Computed values

| Formula | Symmetry | System | Theory | Result |
|---|---|---|---|---|
| RbAuSe2O8 | P-1 | - | r²SCAN | lattice constant a 4.341 Å; lattice constant b 5.238 Å; lattice constant c 9.198 Å; density 4.864 g/cm³; mean distance to the nearest neighbour 1.788 Å |
| Pd6CuSn2 | P42/mnm | In replacing Pd (In_Pd) (13-fold site), 1/24 substitution | r²SCAN | lattice constant a 8.210 Å; lattice constant c 4.226 Å; mean distance from the doped site to its 13 nearest neighbours 2.871 Å; change in volume per atom 1.482 % |